DFT results

According to PBE, ErFe2As2 (#129) has a unit-cell volume of 155.8 Å³ and a number of formula units Z of 2. According to r2SCAN, AgHfSn$_2$ (C2) has a unit-cell volume of 3395 Å³, a number of formula units Z of 40 and a volume per atom of 21.22 Å³. At the PET-OMat-S (machine-learned potential) level, Br$_6$Cs$_2$GePb (P4/mmm) shows a unit-cell volume of 396.0 Å³ and a number of formula units Z of 1. At the r²SCAN+U level, B$_{16}$Bi$_8$Fe$_7$LaO$_{48}$ (P$\bar{1}$) shows a unit-cell volume (80 atoms) of 890.4 Å³. At the r2SCAN level, CGaNb$_3$ (Cmcm) shows a unit-cell volume of 297.4 Å³ and a number of atoms in the cell of 20. According to PET-OMat-S (machine-learned potential), CuPZr$_2$ (Amm2) has a unit-cell volume of 137.2 Å³ and a number of atoms in the cell of 8. At the GFN1-xTB (tight binding) level, AsGa$_2$In$_2$P$_3$ (P3m1) shows a unit-cell volume of 194.7 Å³, a number of formula units Z of 1 and a volume per atom of 24.34 Å³. According to r2SCAN, ordered NiTe$_{0.5}$Se$_{0.5}$ (R3m) has a unit-cell volume (hexagonal axes) of 241.9 Å³, a number of atoms in the cell of 12 and a volume per atom of 20.16 Å³. At the MACE-MPA-0 (machine-learned potential) level, CGeV$_2$ MAX phase shows a unit-cell volume (8 atoms) of 93.84 Å³. At the r²SCAN+D3(BJ) level, Br$_5$Ca$_2$CdI (Cm) shows a unit-cell volume (18 atoms) of 587.7 Å³. According to MS-PBEl, AlCu$_4$ (I4/m) has a unit-cell volume of 119.3 Å³ and a number of atoms in the cell of 10. According to WC, C$_4$Nb$_3$Zr (Pm$\bar{3}$m) has a unit-cell volume of 91.11 Å³ and a number of atoms in the cell of 8. According to PET-OMat-S (machine-learned potential), Bi$_2$In$_3$ (C2/m) has a unit-cell volume of 339.0 Å³, a number of formula units Z of 2 and a volume per atom of 33.90 Å³. According to r2SCAN, Ni$_{15}$Si$_4$Zn (P4/mmm) has a unit-cell volume of 210.6 Å³ and a number of atoms in the cell of 20. According to r2SCAN, B$_2$Ru (Pmmn) has a unit-cell volume of 53.76 Å³, a number of formula units Z of 2 and a volume per atom of 8.960 Å³. According to HSE06+D3(BJ), Cl$_3$H$_3$SSe$_2$Zr$_3$ (Cm) has a unit-cell volume of 400.9 Å³ and a number of atoms in the cell of 24. According to PET-OMat-S (machine-learned potential), Al$_2$As$_3$In$_2$P (P1) has a unit-cell volume of 409.2 Å³, a number of formula units Z of 2 and a volume per atom of 25.58 Å³. At the GAM level, Al$_6$Cu$_2$NiPt (P3m1) shows a unit-cell volume (Z = 1) of 149.7 Å³. According to SevenNet-0 (machine-learned potential), GeNi$_3$Pd$_3$Si$_2$ (P$\bar{6}$) has a unit-cell volume of 117.7 Å³ and a number of formula units Z of 1. At the PBE level, CaWO4 (I41/a) shows a unit-cell volume (24 atoms) of 325.5 Å³. According to PBEsol, HfTiC2 (Pmmn) has a unit-cell volume of 88.82 Å³ and a number of formula units Z of 2. At the PBE level, Hf$_4$NiRh (F$\bar{4}$3m) shows a unit-cell volume (Z = 16) of 1802 Å³. At the r2SCAN level, AgBiOS (P4/nmm) shows a unit-cell volume (Z = 2) of 142.9 Å³ and a volume per atom of 17.86 Å³. At the PBE level, Mo2C (Pbcn) shows a unit-cell volume of 149.9 Å³, a number of formula units Z of 4 and a volume per atom of 12.49 Å³. According to r2SCAN, Au$_2$BaIn$_2$Mg (P$\bar{3}$m1) has a unit-cell volume (Z = 1) of 155.9 Å³. At the r²SCAN+rVV10 level, MoSSe (P$\bar{3}$m1) shows a unit-cell volume (Z = 2) of 117.1 Å³ and a volume per atom of 19.52 Å³. According to LDA, As$_2$Mg$_2$PSbSi$_2$ (C2) has a unit-cell volume of 382.6 Å³ and a number of formula units Z of 2. According to PBE, BaClNSr (R3m) has a unit-cell volume (hexagonal axes) of 316.7 Å³ and a number of atoms in the cell of 12. At the r2SCAN level, Ca$_4$CoO$_5$ (R$\bar{3}$m) shows a unit-cell volume (hexagonal axes) of 766.8 Å³ and a number of atoms in the cell of 60. According to r²SCAN-L, orthorhombic Br$_3$CsPb (Pnma) has a unit-cell volume of 804.8 Å³, a number of formula units Z of 4 and a volume per atom of 40.24 Å³. At the rSCAN level, Mg2NiAg (P4/mmm) shows a unit-cell volume (4 atoms) of 63.12 Å³. At the r²SCAN+rVV10 level, BiLiS$_2$ (Pnma) shows a unit-cell volume (Z = 4) of 371.2 Å³ and a volume per atom of 23.20 Å³.